DFT results

Within DFT (PBEsol), Zn$_{5}$Hg$_{2}$MgSe$_{8}$ (P3m1) (same cell size and shape as MgHg$_{2}$Zn$_{5}$S$_{8}$) is found to have a theoretical minimum vertical band gap of 0.431 eV.